Simulation summary

compound & space group & functional & result \\
\hline
Hf2TiMoO8 & P2/m & PBE & cell volume (Z = 1) 143.3 Å³ \\
Cs$_3$CdO$_2$(NO$_3$) & #2 & r²SCAN & cell volume V (20 atoms) 443.8 Å³; volume per atom 22.19 Å³ \\